Calculated properties

Calculations on Li2IrIn [F-43m] with r²SCAN yield an unscreened Drude ħω_p of 6.14 eV, an energy of the lowest plasmon mode of 5.60 eV, a −Re(ε)/Im(ε) at a wavelength of 633 nm of 0.89, an opaque-surface solar absorptance α<sub>sol</sub> of 31 %, a visible light transmittance of a 10 nm film of 32 % and an average interband dielectric loss factor ε″ over the 800–2500 nm band of 30. With r²SCAN, we obtain for Ba3Si2N4 [Imma] a hyperbolic bandwidth of 0.16 eV and an average interband dielectric loss factor ε″ over the 800–2500 nm band of 6.6. Calculations on Nb<sub>11</sub>Ti [Cmmm] with r²SCAN yield an elastic stiffness C11 of 205 GPa, an elastic stiffness C12 of 170 GPa, an elastic stiffness C13 of 131 GPa, an elastic stiffness C22 of 202 GPa, an elastic stiffness C23 of 134 GPa and an elastic stiffness C33 of 238 GPa. With optB86b-vdW, we obtain for Bi4Se3O4 [Amm2] a calculated electronic band gap of 0.52 eV. With rev-vdW-DF2, we obtain for Y<sub>2</sub>N [R-3m] a crystal density of 5.15 g/cm³, a decomposition energy (negative if stable) of 61 meV atom⁻¹ and a D(E<sub>F</sub>) of 0.71 per eV per atom. Calculations on SnCo<sub>3</sub>Sc<sub>3</sub>Ge<sub>2</sub> [P-62m] with r²SCAN yield an E<sub>f</sub> of -0.56 eV atom⁻¹. Calculations on CrAs2 [C2/m] with r²SCAN yield an electronic density of states at the Fermi level N(E<sub>F</sub>) of 0.34 per eV per atom. Calculations on NiAgP [P-6m2] with r²SCAN (remark: without LO-TO splitting) yield a highest-frequency Γ mode without LO–TO splitting of 398 1/cm. Calculations on Cr<sub>8</sub>Ga<sub>3</sub>AgSe<sub>16</sub> [P-4m2] with r²SCAN yield a net magnetization of 0.91 μB/atom. Calculations on Au<sub>6</sub>MgCa<sub>3</sub>Ge<sub>4</sub> [Imm2] with r²SCAN yield an ε<sub>1</sub> at 633 nm of 4.5 and an Im(ε) at 633 nm of 19. With r²SCAN, we obtain for HfCuLi<sub>2</sub>O<sub>4</sub> [I-4m2] a closest Cu–O contact distance of 2.06 Å, a closest Hf–O contact distance of 2.06 Å and a closest Li–O contact distance of 2.06 Å. With r²SCAN, we obtain for PtSc6Se3S2 [C2/m] an ε<sub>1</sub> at 633 nm of -2.3 and an Im(ε) at 633 nm of 8.1. Calculations on a film of TiW(111) [bcc (111)] on RbHoS<sub>2</sub>(10-14) with r2SCAN+rVV10 (remark: this method failed a lab check: work of separation) yield a work of separation per unit area of 1.47 J/m^2. With r²SCAN, we obtain for a (100)-oriented surface of Al<sub>2</sub>Ca<sub>6</sub>O [C2/m] a γ<sub>surf</sub> of 0.66 J/m^2. With HSE, we obtain for zinc-blende AlAs [F-43m] a hole density-of-states effective mass (HSE06) of 0.91 m₀, a hole Fermi surface complexity factor (HSE06) of 2.1, a minimum effective mass of holes over all directions at the HSE06 level of 0.56 m₀, a HSE06 hole effective mass along the heaviest direction of 0.56 m₀, a minimum vertical separation between the two highest valence bands near the VBM (HSE06) of 0.00 eV and an assured valence-band Fermi surface complexity factor N<sub>v</sub>*K* from HSE06 of 2.1. Calculations on Na<sub>3</sub>BP<sub>2</sub>O<sub>8</sub> [C2/c] with r2SCAN + SOC yield a spin-splitting energy ΔE (VB) of 0.00 meV, a spin-splitting parameter α of the valence band of 0.00 eV Å, a conduction-band spin splitting of 0.00 meV and a spin-splitting parameter α of the conduction band of 0.00 eV Å. With r²SCAN, we obtain for Ta<sub>15</sub>Ba<sub>2</sub>O<sub>32</sub> [R-3] (evaluated at temperature T = 600 K) a median mean free path of heat-carrying phonons of 12 nm, a median v<sub>g</sub> (heat carriers) of 1.9 km s⁻¹ and a thermal-conductivity-weighted median phonon lifetime of 6.3 ps. Calculations on Sn<sub>2</sub>GaRh<sub>4</sub>Y [R-3m] with r²SCAN yield an elastic stiffness C11 of 246 GPa, an elastic stiffness C12 of 140 GPa, an elastic stiffness C13 of 102 GPa, an elastic stiffness C33 of 124 GPa, an elastic stiffness C44 of 24.9 GPa and an elastic stiffness C14 of -8.3 GPa. With r2SCAN + SOC, we obtain for conduction electrons in orthorhombic barium metaniobate [C222<sub>1</sub>] a thermopower at 900 K for a doping level of 1e+18 cm⁻³ of -774 μV K⁻¹, a thermopower at 900 K for a doping level of 1e+19 cm⁻³ of -576 μV K⁻¹, a thermopower at 900 K for a doping level of 1e+20 cm⁻³ of -377 μV K⁻¹ and a thermopower at 900 K for a doping level of 1e+21 cm⁻³ of -177 μV K⁻¹. Calculations on a nitrogen dopant on a tellurium site (N<sub>Te</sub>) in ordered Hg<sub>0.5</sub>Cd<sub>0.5</sub>Te [P3m1] (1a site at (0, 0, 0.37)) with r2SCAN+rVV10 with HSE06 band edges yield a (-/0) charge transition level above the VBM of 0.04 eV and a (-/0) charge transition level below the CBM of 0.57 eV. With r2SCAN+U, we obtain for MnTiSnO6 [P42nm] a dE_g/dP of 28.2 meV/GPa, a calculated volume deformation potential of the band gap a<sub>V</sub> of -6.31 eV, a calculated direct-gap volume deformation potential a<sub>V</sub> of -6.31 eV, a d ln M/d ln V of 0.56 and a modulus of hydrostatic compression of 224 GPa. With HSE, we obtain for Ag<sub>3</sub>AsF<sub>8</sub> [C222] a high-frequency dielectric constant of 2.35, a refractive index of 1.53, a linear birefringence of 0.052, a reflectance R (hν < E<sub>g</sub>) of 0.044 and an electronic polarizability α<sub>e</sub> of 13.9 Å³ per formula unit. Calculations on a (100)-oriented surface of ordered SnTe<sub>0.2</sub>Se<sub>0.8</sub> [I4] (top layer Se, then Sn) with r2SCAN+rVV10 yield a tensile surface stress τ averaged over in-plane directions of -0.4 N/m. With r2SCAN+rVV10 with HSE06 band edges, we obtain for a Zn<sub>2</sub>SiO<sub>4</sub>(11-20)/ferroelectric orthorhombic ZrO<sub>2</sub>(110) junction a valence-band offset (film minus the substrate) of -0.35 eV and a conduction-band offset (film minus the substrate) of -1.00 eV. With r²SCAN, we obtain for iron-cobalt-silicon-boron metallic glass (56 at.% Fe, 20 at.% Co, 8 at.% Si and 16 at.% B) (remark: a learned potential made the glass) a constant-volume specific heat (harmonic approximation, 500 K) of 0.500 J/g·K and a constant-volume specific heat (harmonic approximation, 600 K) of 0.509 J/g·K. Calculations on conduction electrons in diindium pentatelluride [I4/m] with r2SCAN + SOC (remark: The undoped crystal's own electrons and holes change the coefficient by 10 μV/K or more up to 10¹⁸ per cm³ at 900 K, and the second set's often at heavier doping and lower temperature too. Those values hang on the gap, and on giving electrons and holes the same relaxation time. r2SCAN usually makes a gap too narrow. HSE06 gives these bands a gap of 1.45 eV) yield a maximum power factor per unit relaxation time (PF/τ) at 300 K of 19 ×10¹⁰ W/(m K² s), a maximum power factor per unit relaxation time (PF/τ) at 600 K of 56 ×10¹⁰ W/(m K² s) and a maximum power factor per unit relaxation time (PF/τ) at 900 K of 81 ×10¹⁰ W/(m K² s). Calculations on ZnCoSc<sub>2</sub> [Cmcm] with r²SCAN yield an imaginary part of the interband dielectric function at 3 eV of 13 and an imaginary part of the interband dielectric function at 5 eV of 6.8. Calculations on sodium in an interstitial position (Na<sub>i</sub>) in a-SiO<sub>2</sub> with HSE (remark: this method missed its lab check; a learned potential made the glass; HSE06 spreads holes too much in silica) yield a site-to-site standard deviation of the vertical transition level (0 → +1) relative to the valence band maximum of 0.27 eV. Calculations on Cu<sub>3</sub>Ni<sub>2</sub>Sc [P6/mmm] with r²SCAN yield a V<sub>zz</sub>(Sc) of 4.93 ×10²¹ V/m², an electric field gradient asymmetry η at the scandium nucleus of 0.00, an absolute value of eQV_zz/h at the scandium nucleus of 26.2 MHz, a max. NQR freq. (Sc) of 5.62 MHz, a V<sub>zz</sub>(Ni) of -0.54 ×10²¹ V/m² and an electric field gradient asymmetry η at the nickel nucleus of 0.00. With r²SCAN, we obtain for UTa2O8 [C2/m] an energy above the convex hull of 28 meV atom⁻¹, a cohesive energy per atom of 7.13 eV atom⁻¹, a crystal density of 8.99 g/cm³ and a formation energy E<sub>f</sub> calculated with spin–orbit coupling (SOC) of -3.130 eV atom⁻¹. With r²SCAN, we obtain for the sulfur-vacancy pair (S<sub>O</sub>–V<sub>Hf</sub>) in monoclinic hafnium(IV) oxide (remark: S_O–v_Hf(0) can rearrange into a lower defect; S_O–v_Hf can rearrange into a lower defect; the host may rearrange around v_Hf(0)) a pair binding energy ((S<sub>O</sub>–V<sub>Hf</sub>)<sup>×</sup> from S<sub>O</sub><sup>×</sup> + V<sub>Hf</sub><sup>×</sup>, positive means attraction) of 7.28 eV. With r²SCAN, we obtain for ordered Sc<sub>2</sub>Mg<sub>0.5</sub>Zn<sub>0.5</sub>Rh [R-3m] a plasma frequency of 3.83 eV, a root-mean-square Fermi velocity of 4.07 ×10⁵ m/s, a figure of merit ρ<sub>0λ</sub> of 14.2 ×10⁻¹⁶ Ω m², an ω<sub>p</sub>,min of 3.61 eV, a ħω_p (max) of 3.94 eV and a product of resistivity and electron mean free path along the most favourable axis of 13.4 ×10⁻¹⁶ Ω m².